First-principles data

Q: What does DFT-r2SCAN give for Ca1 F7 P1 (P-1, no. 2) (temperature: 300 K)?
A: The constant-volume heat capacity is 2.59 MJ/(m³ K).

Q: What does DFT-r2SCAN give for As2 Pd1 Pr2 (P6<sub>3</sub>/mmc, no. 194) (remark: 4f moments left out)?
A: The magnetic moment per atom is 0.0 μB per atom.

Q: What does DFT-r2SCAN give for Al2 Cu1 Pt1 Y1 (I4mm, no. 107)?
A: The partial DOS of Y 4d states at E<sub>F</sub> per eV and Y atom is 0.82, the partial DOS of Pt 5d states at E<sub>F</sub> per eV and Pt atom is 0.31, the partial DOS of Cu 3d states at E<sub>F</sub> per eV and Cu atom is 0.13 and the partial DOS of Al 3p states at E<sub>F</sub> per eV and Al atom is 0.49.

Task: estimate the SevenNet-0+D3(BJ) (machine-learned potential) result for SrNiTeO6 (P312) (+1.2% biaxial strain in the (0001) plane).
Answer: volume per atom 13 Å3/atom

Q: What does r²SCAN+rVV10 shifted to the HSE06 gap give for Cl4 Cu1 In1 (I-4, no. 82)?
A: The n(0) is 1.84, the high-frequency dielectric constant is 3.40, the index of refraction n for 589 nm light is 1.90, the static electronic birefringence is 0.036, the double refraction for 589 nm light is 0.050 and the ν<sub>d</sub> is 17.

Task: estimate the DFT-r2SCAN result for Rh1 Zn2 (Fddd, no. 70).
Answer: interband contribution to ε<sub>2</sub> at 3 eV 11 and interband contribution to ε<sub>2</sub> at 5 eV 9.6

Q: What does DFT-r2SCAN give for Ag1 Cu2 La1 (Cmcm, no. 63)?
A: The zz component of the La electric-field-gradient tensor in its principal axis system is 1.03 ×10²¹ V/m², the η<sub>Q</sub>(La) is 0.79, the absolute value of eQV_zz/h at the lanthanum nucleus is 5.14 MHz, the frequency of the uppermost La NQR line is 1.03 MHz, the zz component of the Ag electric-field-gradient tensor in its principal axis system is -11.4 ×10²¹ V/m² and the η<sub>Q</sub>(Ag) is 0.96.

Q: What does r²SCAN+U give for Cu3 Er1 Fe4 O12 (Im-3, no. 204)?
A: The η<sub>Q</sub>(Fe) is 0.00, the zz component of the O electric-field-gradient tensor in its principal axis system is 8.28 ×10²¹ V/m², the η<sub>Q</sub>(O) is 0.93, the absolute value of eQV_zz/h at the oxygen nucleus is 5.13 MHz and the frequency of the uppermost O NQR line is 1.37 MHz.

Task: estimate the r²SCAN+rVV10 result for C1 Cs1 Er6 I12 (R-3, no. 148).
Answer: √⟨u²⟩ per Cartesian component for Cs at 298 K 0.199 Å, √⟨u²⟩ per Cartesian component for Er at 298 K 0.103 Å, √⟨u²⟩ per Cartesian component for C at 298 K 0.139 Å and √⟨u²⟩ per Cartesian component for I at 298 K 0.129 Å

Task: estimate the DFT-HSE06 result for the (111) face of H6 Os1 Sr2 (Fm-3m, no. 225) (Sr-terminated, with 3 H beneath, from the bulk band edges).
Answer: conduction band minimum below the vacuum level 0.3 eV

Q: What does DFT-HSE06 give for ordered Ba<sub>0.5</sub>Sr<sub>0.5</sub>Ni<sub>2</sub>V<sub>2</sub>O<sub>8</sub> (I-4c2, no. 120)?
A: The maximum absolute site-projected moment within Ni spheres is 1.70 μ_B.

Task: estimate the DFT-r2SCAN result for P1 Pt1 Y1 (P6<sub>3</sub>/mmc, no. 194).
Answer: interband contribution to ε<sub>2</sub> at 0.5 eV 17, interband contribution to ε<sub>2</sub> at 0.75 eV 26, interband contribution to ε<sub>2</sub> at 1 eV 17, interband contribution to ε<sub>2</sub> at 1.25 eV 18, interband contribution to ε<sub>2</sub> at 1.5 eV 17 and interband contribution to ε<sub>2</sub> at 2 eV 12

Q: What does r²SCAN+rVV10 give for Ag1 Cs1 S3 Zr1 (P2<sub>1</sub>/m, no. 11) (elements: metals)?
A: The lowest energy change on exchanging the positions of two dissimilar atoms is 1.54 eV.

Q: What does r²SCAN+rVV10 and HSE06 give for Ba1 Mn1 Se3 Sr1 (Pnma, no. 62)?
A: The high-frequency dielectric constant is 5.31, the lattice contribution to the static dielectric constant is 5.75, the refractive index (RI) is 2.30, the n<sub>max</sub> − n<sub>min</sub> is 0.015, the reflectivity below the band gap is 0.156 and the electronic part of the polarisability (α<sub>el</sub>) is 24.0 Å³ per formula unit.

Q: What does r²SCAN+rVV10 give for non-crystalline Si<sub>29</sub>B<sub>9.4</sub>Mg<sub>4.3</sub>O<sub>18.9</sub>N<sub>38.4</sub> (remark: a learned potential made the glass)?
A: The harmonic heat capacity at 500 K is 1.02 J/g·K and the harmonic heat capacity at 600 K is 1.10 J/g·K.

Q: What does DFT-r2SCAN give for CaAu4ZnGa2 (R-3m)?
A: The reflectance at a wavelength of 450 nm is 64 %, the reflectance at a wavelength of 550 nm is 66 %, the reflectance at a wavelength of 633 nm is 75 % and the reflectance at a wavelength of 650 nm is 75 %.

Q: What does r²SCAN+rVV10 with HSE06 band edges give for a samarium-on-scandium substitution in Cl1 O1 Sc1 (Pmmn, no. 59) (in the growth environment that most promotes this defect)?
A: The formation energy at the VBM for charge state 0 is 0.87 eV.

Task: estimate the DFT-r2SCAN result for the (11-22) surface of ThTa3Ni2 (P6/mmm) (no spin).
Answer: E<sub>vac</sub> − E<sub>F</sub> 3.9 eV

Q: What does r²SCAN+rVV10 give for C<sub>4</sub>H<sub>6</sub>N<sub>2</sub>O<sub>3</sub> (P2<sub>1</sub>2<sub>1</sub>2<sub>1</sub>, no. 19)?
A: The m<sub>h</sub>* (∥ c) is 3.8 m_e, the effective mass of holes in the a direction is 18 m_e and the hole effective mass along the b axis is 22 m_e.

Q: What does DFT-r2SCAN give for Bi2 Sn1 Ti6 (P-62m, no. 189)?
A: The formation enthalpy is -0.2 eV per atom.

Q: What does optB86b-vdW give for Sc2P (P4/nmm)?
A: The volume per atom is 18 Å3/atom.

Task: estimate the r²SCAN shifted to the HSE06 gap result for BaSrMgWO6 (F-43m).
Answer: n(0) 2.07, high-frequency dielectric constant 4.27, index of refraction n for 589 nm light 2.12, ν<sub>d</sub> 27, photon energy hν at the 1 per micron onset of direct absorption 4.60 eV and theoretical absorption onset relative to the band gap 0.27 eV

Task: estimate the r²SCAN + SOC result for holes in the valence band of O3 Pd1 S1 (P2<sub>1</sub>/m, no. 11) (remark: The undoped crystal's own electrons and holes change the coefficient by 10 μV/K or more up to 10¹⁹ per cm³ at 900 K, and the second set's often at heavier doping and lower temperature too. Those values hang on the gap, and on giving electrons and holes the same relaxation time. r2SCAN usually makes a gap too narrow. HSE06 gives these bands a gap of 2.38 eV).
Answer: absolute Seebeck coefficient S(T = 300 K) at doping level N = 1e+18 cm⁻³ 630 uV/K, absolute Seebeck coefficient S(T = 300 K) at doping level N = 1e+19 cm⁻³ 432 uV/K, absolute Seebeck coefficient S(T = 300 K) at doping level N = 1e+20 cm⁻³ 240 uV/K and absolute Seebeck coefficient S(T = 300 K) at doping level N = 1e+21 cm⁻³ 87 uV/K

Q: What does r²SCAN+D3(BJ)-ATM give for Au3 Nb1 Se3 Te1 (R3m, no. 160)?
A: The m<sub>h</sub>* (harmonic average over directions) is 0.388 m_e.